Simulation summary

formula & space group & functional & result \\
\hline
rock-salt NbC & Fm-3m, #225 & LDA & magnetic moment 0.00 μB/formula unit \\
Ta3La2Rb3O12 & R3m, #160 & r²SCAN & total magnetic moment 0.00 μB per formula unit \\